RbK2Mn2O4 (Cmcm) by r2SCAN meta-GGA (remark: another spin order may be lower) => net magnetic moment 7.00 μB per formula unit
Hf3Co4Al intermetallic (#166) by LAK (remark: another spin order may be lower) => total spin moment per formula unit 3.00 μB